compound; symmetry; theory; mean electron mass [electron masses]
GaAlIn2ScN5; Cm; r2SCAN+SOC; 0.24